Computed values

tetragonal Ca4AgAuCu8As6 [I-42m, No. 121] by SevenNet-0 (machine-learned potential) => volume of the unit cell (Z = 2) 718.8 Å³, volume per atom 17.97 Å³
monoclinic Na3RhF7 [Cm, No. 8] by r²SCAN => cell volume V (Z = 2) 295.9 Å³
ReB2-type MnB2 by r²SCAN => unit-cell volume (Z = 2) 46.02 Å³
BaCaLaH7 [P3m1] by r²SCAN => unit cell volume 144.1 Å³, number of formula units Z 1, volume per atom 14.41 Å³